Calculations on Si2ZrTiO8 (space group Imm2) with HSE yield a cell volume per atom of 10 Å^3/atom. Calculations on Y2Si9B36C (space group Cm) with r²SCAN yield a cell volume per atom of 10 Å^3/atom.